Calculated properties

Crystal  Symmetry  Theory  Result
CuV2O6  I-42d  HSE06  unit cell volume 521.3 Å³; number of atoms in the cell 36
NaLiZrF6  P312  r2SCAN  unit cell volume 118.9 Å³; number of atoms in the cell 9
CaCd2ZnTe4  #82  MS-B86bl  unit cell volume (16 atoms) 579.8 Å³
Sc2GaN3  Immm  PBE  unit cell volume 132.3 Å³; number of formula units Z 2
C4H7I2NS2  #9  PBEsol+D3  unit cell volume (64 atoms) 887.7 Å³
tricalcium tungstate  #163  r2SCAN+U  unit cell volume (Z = 2) 284.4 Å³
Co5O6  #12  r2SCAN+U  unit cell volume 222.2 Å³; number of atoms in the cell 22
RuCu2Al6  #164  PBEsol  unit cell volume 144.1 Å³; number of formula units Z 1